| Formula | Theory | Unit cell volume [Å³] | Number of formula units Z |
|---|---|---|---|
| B1 ZrN | DFT (PBEsol) | 94.47 | 4 |